Computed values

[r2SCAN+rVV10] rubidium copper phosphide Rb5CuP2 [P63/mmc, no. 194]: nearest neighbours (Cu–P) = 2.21 Å, nearest neighbours (Rb–P) = 3.36 Å, nearest neighbours (Rb–Cu) = 3.38 Å
[r²SCAN] Ti-In-Sn compound Ti6InSn [Amm2, no. 38]: nearest neighbours (Ti–Ti) = 2.79 Å, nearest neighbours (Ti–In) = 2.89 Å, nearest neighbours (Ti–Sn) = 2.90 Å
[r²SCAN] Sr2NpHfO6 [C2/m]: nearest neighbours (Hf–O) = 2.09 Å, nearest neighbours (Np–O) = 2.23 Å, nearest neighbours (Sr–O) = 2.50 Å
[r²SCAN] Y-Sc-Rh compound YSc5Rh4 [P4/mmm, no. 123]: nearest neighbours (Sc–Rh) = 2.75 Å, nearest neighbours (Y–Y) = 3.20 Å
[r²SCAN] K2CaP4O12 [I-4, no. 82]: nearest neighbours (P–O) = 1.48 Å, nearest neighbours (Ca–O) = 2.37 Å, nearest neighbours (K–O) = 2.73 Å
[r²SCAN] Sr2Pa2O5Se2 [I4/mmm, no. 139]: nearest neighbours (Pa–O) = 2.11 Å, nearest neighbours (Pa–Se) = 2.91 Å, nearest neighbours (Sr–O) = 2.91 Å
[r²SCAN] Sr-Ga compound SrGa3 [P63/mmc, no. 194]: nearest neighbours (Ga–Ga) = 2.74 Å, nearest neighbours (Sr–Ga) = 3.27 Å
[r2SCAN+rVV10] ordered HgTe0.5Se0.5 [I-42d, no. 122]: nearest neighbours (Hg–Se) = 2.67 Å, nearest neighbours (Hg–Te) = 2.82 Å